First-principles data

With r2SCAN, we obtain for the iridium zinc boride Ir₂ZnB₂ (#139) an energy above hull of 0.0 meV/atom, a cohesive energy of 5.97 eV/atom, a states at Fermi level of 0.13 per eV per atom, an unenhanced Sommerfeld coefficient of 1.55 mJ/(mol K²), a density of 14.1 g/cm³ and a formation energy with spin-orbit coupling of -0.337 eV/atom. Calculations on the bismuth mercury neptunium oxide Bi₂HgNpO₈ (#65) with r2SCAN yield an energy above hull of 114 meV/atom, a cohesive energy of 4.22 eV/atom, a states at Fermi level of 0.14 per eV per atom, an unenhanced Sommerfeld coefficient of 4.1 mJ/(mol K²), a density of 8.91 g/cm³ and a formation energy with spin-orbit coupling of -1.492 eV/atom. With r2SCAN, we obtain for the rubidium gold bromide Rb₇Au₄Br (#8) an energy above hull of 65 meV/atom, a cohesive energy of 2.18 eV/atom, a states at Fermi level of 0.57 per eV per atom, an unenhanced Sommerfeld coefficient of 16.1 mJ/(mol K²), a density of 4.49 g/cm³ and a formation energy with spin-orbit coupling of -0.456 eV/atom. Calculations on intermetallic Ca₆Mg₇ (#166) with r2SCAN yield an energy above hull of 28 meV/atom, a cohesive energy of 1.96 eV/atom, a states at Fermi level of 0.77 per eV per atom, an unenhanced Sommerfeld coefficient of 23.5 mJ/(mol K²) and a density of 1.69 g/cm³.